Calculated properties

Formula, Symmetry, System, Functional, Result
monoclinic ZnInSiN3, "Cc, No. 9", -, HSE06, computed smallest direct gap 3.275 eV; hole mass (harmonic mean over directions) 0.768 m_e
orthorhombic In3PTe3, "Pmn21, No. 31", -, r2SCAN+rVV10, elastic constant (C44) 24.8 GPa; elastic constant (C55) 26.3 GPa; elastic constant (C66) 9.4 GPa
trigonal ScHf3N2, "P-3m1, No. 164", -, r2SCAN, reflectance (450 nm) 37 %; reflectance (550 nm) 42 %; reflectance (633 nm) 42 %; reflectance (650 nm) 40 %
hexagonal Sc4B3Bi, "P-6m2, No. 187", -, r2SCAN, energy of formation -0.70 eV/atom
AlAsO3, R-3, -, r2SCAN, volume 13.1 Å³/atom
rhombohedral Rb3CrCl6, "R-3c, No. 167", -, HSE06, sizes of the largest moments within atomic spheres (Cr) 2.78 μB
rhombohedral Ge4TeSe3, "R3m, No. 160", -, HSE06 with spin–orbit coupling, "undoped conductivity over relaxation time (a, 300 K) 0.026 ×10¹⁸ per Ω m s; undoped conductivity over relaxation time (a, 600 K) 0.54 ×10¹⁸ per Ω m s; undoped conductivity over relaxation time (a, 900 K) 2.0 ×10¹⁸ per Ω m s; undoped conductivity over relaxation time (c, 300 K) 0.031 ×10¹⁸ per Ω m s; undoped conductivity over relaxation time (c, 600 K) 0.62 ×10¹⁸ per Ω m s; undoped conductivity over relaxation time (c, 900 K) 2.2 ×10¹⁸ per Ω m s"
tetragonal Ca2Pt3InAl4, "P-4m2, No. 115", -, r2SCAN, nearest neighbours (Pt–Al) 2.47 Å; nearest neighbours (In–Al) 2.66 Å; nearest neighbours (Ca–Al) 3.23 Å
tetragonal PrAgOSe, "P4/nmm, No. 129", -, r2SCAN, hole mass (in the ab plane) 0.60 m_e; hole mass (along c) 1.5 m_e
triclinic C13H22SSi2, "P-1, No. 2", -, r2SCAN+rVV10, elastic constant (C44) 7.3 GPa; elastic constant (C55) 4.2 GPa; elastic constant (C66) 2.9 GPa; elastic constant (C14) -0.1 GPa; elastic constant (C15) 0.9 GPa; elastic constant (C16) -0.7 GPa
trigonal CdGaIO6, "P-31c, No. 163", -, r2SCAN, bulk over shear modulus 2.37; longitudinal sound speed 5.71 km/s; transverse sound speed 2.96 km/s; mean sound speed 3.32 km/s; Debye temperature 430 K; minimum lattice thermal conductivity 1.2 W/(m K)
monoclinic Pd6Cu3Sn, "P21/m, No. 11", -, r2SCAN, mean Bader basin volume (Pd) 15.9 Å³; mean Bader basin volume (Cu) 11.3 Å³; mean Bader basin volume (Sn) 15.3 Å³
monoclinic MgZr5P6, "C2/m, No. 12", -, r2SCAN, mean interband ε2 from 800 to 2500 nm 25
NiMo7, P4/mmm, on the lattice of TiMo7, r2SCAN, mean distance to the nearest neighbour 2.725 Å; mean distance from the Ni site to its 8 nearest neighbours 2.740 Å
Hg0.5Mn0.5Se, "F-43m, No. 216", configurationally random alloy, r2SCAN+rVV10, energy of formation -0.56 eV/atom
LaRu2As2, I4/mmm, -, r2SCAN, elastic constant (C11) 243 GPa; elastic constant (C12) 101 GPa; elastic constant (C13) 80.0 GPa; elastic constant (C33) 101 GPa; elastic constant (C44) 47.8 GPa; elastic constant (C66) 105 GPa